First-principles data

Experiment gives SiO2 (α-quartz, P3121) a band gap of 8.9 eV.
Q: What does r2SCAN + spin-orbit coupling give for silica (SiO2) in C2221, orthorhombic?
A: The r2SCAN band gap with spin-orbit coupling is 6.32 eV.

Q: What does r2SCAN+U give for Ba2CeFeO6 in Fm-3m, cubic?
A: The highest nuclear quadrupole resonance frequency of oxygen is 1.11 MHz.

Q: What does DFT-r2SCAN give for Ca6Ga2N in Fm-3m?
A: The formation enthalpy is -0.5 eV atom⁻¹.

Task: estimate the DFT-r2SCAN result for Ca2Au3Ga4Bi in P-4m2, tetragonal.
Answer: 5d orbital population per Au atom (occupied states) 9.6, DOS-weighted average of E − EF over occupied Au 5d states -5.19 eV, 4s orbital population per Ga atom (occupied states) 1.4, DOS-weighted average of E − EF over occupied Ga 4s states -6.33 eV, 4p orbital population per Ga atom (occupied states) 2.5 and DOS-weighted average of E − EF over occupied Ga 4p states -3.20 eV

Q: What does DFT-r2SCAN give for HgSc(CO3)2 in P-1, triclinic?
A: The Pugh's ductility index (B/G) is 2.39, the longitudinal elastic wave velocity (vl) is 5.01 km s⁻¹, the S-wave velocity VS is 2.60 km s⁻¹, the average sound velocity is 2.91 km s⁻¹, the characteristic Debye temperature Θ is 375 K and the κ_min is 1.1 W/(m·K).

Q: What does DFT-PBEsol give for SrBrCl in F-43m?
A: The Γ-point frequency of the computational cell's topmost phonon branch is 164.8 cm-1 and the formation energy referenced to the Fm-3m phases of SrCl2 and SrBr2 is 16.78 meV per atom.

Task: estimate the DFT-r2SCAN result for La2SnO5 in Pnma, orthorhombic.
Answer: shear modulus μ 59.1 GPa, Young's modulus of elasticity 156 GPa, ν 0.32, density 6.39 g/cc, bulk modulus B 140 GPa and Ranganathan–Ostoja-Starzewski anisotropy index 0.16

Task: estimate the r2SCAN+U+rVV10 result for TaVO5 in P2/c.
Answer: magnetic moment 0.0 μB per atom

Q: What does r2SCAN+U give for BaCrAsO6 in P312, trigonal?
A: The magnetic moment is 0.0 μB per atom.

Q: What does r2SCAN+rVV10 give for BaSiS3 in C2/c (remark: without LO-TO splitting)?
A: The highest optical phonon frequency at Γ is 642 cm-1.

Q: What does DFT-r2SCAN give for LiSrPdAs2 in I-4m2?
A: The intensity reflection coefficient at 450 nm is 40 %, the intensity reflection coefficient at 550 nm is 37 %, the intensity reflection coefficient at 633 nm is 34 % and the intensity reflection coefficient at 650 nm is 35 %.

Task: estimate the r2SCAN+U result for RaMn(PO4)F2 in P21/c, monoclinic.
Answer: mean Ra Bader volume 27.1 Å3, mean Mn Bader volume 7.7 Å3, mean P Bader volume 2.8 Å3, mean O Bader volume 14.8 Å3 and mean F Bader volume 13.2 Å3

Q: What does r2SCAN with HSE06 band edges give for a strontium self-interstitial in strontium nitride fluoride (Sr2NF) in Fd-3m, cubic (in the growth that favours it most) (remark: further charges may be stable)?
A: The E_f(q = +2, EF = E_VBM) is 2.26 eV.

Task: estimate the DFT-r2SCAN result for a neutral In vacancy in Zr6CoIn2 in P-62m (In-rich).
Answer: formation energy without structural relaxation 3.23 eV and change in net magnetisation -2.5 Bohr magnetons

Task: estimate the r2SCAN+rVV10 with HSE06 band edges result for a magnesium-on-indium antisite in CuMgInTe3 in Cm, monoclinic (in the growth that favours it most).
Answer: defect formation energy at mid-gap 0.06 eV

Task: estimate the HSE06 + spin-orbit coupling result for Sr2CaP4 in Fdd2.
Answer: Seebeck tensor component Saa at 900 K without doping 233 μV K⁻¹, Sb (undoped, 900 K) -664 μV K⁻¹ and undoped c-axis Seebeck coefficient at 900 K -455 μV K⁻¹